Computed values

RPA+ on r2SCAN's orbitals gives H migration by the interstitial mechanism in GaP (zinc-blende, charge +1) a migration energy Em for 3D transport of 0.80 eV.
hybrid DFT (HSE06) gives Ar migration by the interstitial mechanism in Y2O3 (bixbyite, charge 0) (remark: this method missed its lab check) a migration energy Em for 3D transport of 1.80 eV.
r2SCAN on a learned potential's paths gives Sr diffusing interstitially in monoclinic SrGa₄O₇ (C2/c) (ion charge: 2, path: the easiest) an activation barrier for hopping of 0.48 eV.
RPA+ on r2SCAN's orbitals gives Sb diffusing interstitially in Al₂O₃ (corundum, q=-1) (remark: In r2SCAN a form with the displaced host atom further from the guest, or the host further rearranged, lies up to 0.2 eV below the lowest compact form; this method missed its lab check) a migration energy Em for 3D transport of 1.11 eV.
RPA+ on r2SCAN's orbitals gives Si diffusing interstitially in HfO₂ (polar orthorhombic, q=0) (remark: this method missed its lab check) a migration barrier along [0 0 1] of 1.45 eV.
DFT (r2SCAN) predicts that V migration by the interstitial mechanism in Ge (diamond-cubic, charge +2, unpaired electrons: 3) has a migration energy Em for 3D transport of 1.01 eV.
DFT (r2SCAN) gives vacancy-assisted diffusion of substitutional Mg on Al sites in AlAs (q=-4) (remark: The guest and the vacancy have formal charges of one sign, so they may repel, and be kept together only by the definition; In r2SCAN a form with the empty site further from the guest, or the host further rearranged, lies up to 0.3 eV below the lowest compact form; The r2SCAN search in 216 sites also met a path whose top is at only about 1.5 eV) a migration barrier for 3D percolation of 1.81 eV and a highest saddle-point energy for solute jumps of 0.90 eV.
r2SCAN on a learned potential's paths predicts that Ca diffusing interstitially in orthorhombic Ca₃(BH₄)₃(BO₃) (Cmc2₁) (ion charge: 2, path: the easiest) has an activation barrier for hopping of 1.96 eV.
hybrid DFT (HSE06) predicts that W migration by the interstitial mechanism in BN (F-43m) (zinc-blende, charge +2) has a migration barrier for 3D percolation of 2.15 eV.
r2SCAN+rVV10 on a learned potential's paths predicts that Se diffusing interstitially in rhombohedral CdZnSe₂ (R3m) (path: the easiest) has an activation barrier for hopping of 0.06 eV.
hybrid DFT (HSE06) gives H migration by the interstitial mechanism in MoS2 (P63/mmc) (bulk 2H, charge -1) a (0 0 1) in-plane migration barrier of 0.47 eV.
CCSD(T) embedded in RPA+ predicts that Cu diffusing interstitially in LaAlO₃ (rhombohedral, q=+1) (remark: this method missed its lab check) has a migration energy Em for 3D transport of 1.15 eV.